Cu2Au2Ga in Cmc21 by r2SCAN -> principal EFG component Vzz at the Ga site 5.02 ×10²¹ V/m², EFG asymmetry parameter η at the Ga site 0.54, absolute value of eQV_zz/h at the gallium nucleus 20.8 MHz, highest Ga NQR frequency 10.9 MHz
YPd2Al in P63/mmc by r2SCAN -> min. optical phonon freq. at Γ (imag. as negative) 74.77 cm^-1
Mg7InBi6 in R3 by r²SCAN+rVV10 -> closest Mg–Bi contact distance 2.91 Å, closest In–Bi contact distance 3.14 Å
NaRhSe2 in P-3m1 by r2SCAN -> bulk-to-shear modulus ratio 1.83, speed of sound (longitudinal) 4.31 km/s, transverse sound velocity 2.42 km/s, Debye-averaged speed of sound 2.70 km/s, TD 294 K, minimum lattice contribution to the thermal conductivity 0.68 W m⁻¹ K⁻¹
Fm-3m Rh(100) on I41/a CaMoO4(001) by r²SCAN+rVV10 (remark: this method failed a lab check: work of separation) -> interface separation energy 1.20 J m-2
BaHf2F10 in C2/c by r2SCAN -> elastic stiffness constant C46 -7.0 GPa
Mg2P2Se6 in R-3, Br substituting for Se (Br(Se)), in the growth limit that most favours this defect by r²SCAN+rVV10 with HSE06 band edges -> E_f(q = +1, EF = E_VBM) 0.09 eV, E_f(q = 0, EF = E_VBM) 1.35 eV, E_f(q = -1, EF = E_VBM) 2.93 eV
BaThSb2 in R-3m by r²SCAN+rVV10 -> mean Bader atomic volume of barium 29.6 Å3, mean Bader atomic volume of thorium 25.9 Å3, mean Bader atomic volume of antimony 47.2 Å3
CuSb2Xe4F20 in I-4 by HSE06 -> calculated smallest direct band-gap energy Eg,dir 4.53 eV, calculated band gap with SOC 4.51 eV
YC3O6H3 in R3m by MACE-MPA-0 (machine-learned potential) -> formation energy per atom -1.61 eV atom⁻¹
TiIr3O8 in R-3 by TPSS (remark: doubtful: it includes the strain energy of another functional's geometry) -> formation energy per atom -1.22 eV atom⁻¹
hexagonal palladium monotelluride, dilute-limit Sn incorporation by r2SCAN (remark: it replaces Te; with a chemical potential of -0.25 eV for the replaced atom) -> dissolution energy from the elemental solute -0.62 eV
CoSb3(PO4)6 in P1 by r²SCAN+U shifted to the HSE06 gap -> n∞ 1.68, electronic contribution to the dielectric constant 2.82, n(589 nm) 1.71, Δn (long-wavelength limit) 0.031, Δn(589 nm) 0.041, Abbe's number 31
Y2Ir2In in Immm by PET-OMat-S (machine-learned potential) -> min. optical phonon freq. at Γ (imag. as negative) 77.13 cm^-1
K3Ce2YO6 in C2/m by r²SCAN+U -> convex hull distance ΔE_hull 6 meV/atom, theoretical density 4.65 g cm⁻³
Ag2GaAlTe4 in I-4, Te vacancy (V(Te)), in the growth limit that most favours this defect by r²SCAN+rVV10 with HSE06 band edges -> E_f(q = -4, EF = E_VBM) 7.96 eV
triclinic tungsten trioxide, W vacancy (V(W)), Wyckoff position 2i (0.25, 0.53, 0.72) by r²SCAN with HSE06 band edges (remark: further charges may be stable) -> zero-phonon transition energy for hole capture by the q = -2 defect 1.61 eV, classical hole capture barrier from the configuration coordinate diagram (initial charge -2) 0.11 eV
CaY2Ge4O12 in Cmme by r2SCAN -> average phonon frequency of the Ca atoms 219 cm^-1, average phonon frequency of the Y atoms 184 cm^-1, average phonon frequency of the Ge atoms 296 cm^-1, average phonon frequency of the O atoms 463 cm^-1
Sc2Ir4AlSi3 in P-4m2 by r2SCAN -> plasma energy ħω_p 3.82 eV, root-mean-square Fermi velocity 3.70 ×10⁵ m/s, λ × ρ0 14.0 ×10⁻¹⁶ Ω m², minimum plasma frequency 3.03 eV, maximum plasma energy ħω_p 4.16 eV, product of resistivity and electron mean free path along the most favourable axis 12.5 ×10⁻¹⁶ Ω m²
Ba3Mg3In2Ga in P-62m, +3% (11-20) biaxial strain, out-of-plane dimension fixed by r2SCAN -> near-Fermi-level density of states (DOS, window half-width ≈ 0.2 eV) 0.923 states/eV per atom, strain-induced change in total energy 10.82 meV/atom, avg. in-plane stress (+ = tension) 1.670 GPa
TiVMo4 in C2/m by r2SCAN -> elastic stiffness constant C46 1.0 GPa
Cs2PbCe2Se6 in C2/m by r²SCAN+rVV10 shifted to the HSE06 gap -> refractive index n for 589 nm light polarised normal to (001) 2.52, refractive index along the b axis at 589 nm 3.29, RI at 589 nm (along a) 3.38
In2Al3AsBi4 in R3m, keeping the In2Al3AsSb4 lattice by PET-OMAD-S (machine-learned potential) -> min. optical phonon freq. at Γ (imag. as negative) 16.85 cm^-1
Zr2TiSn in P4/mmm by r2SCAN -> incompressibility 99 GPa